Simulation summary

With HSE06, we obtain for iron orthovanadate [C2/m] (remark: not the ground state) a total magnetic moment per formula unit of 5.00 μB.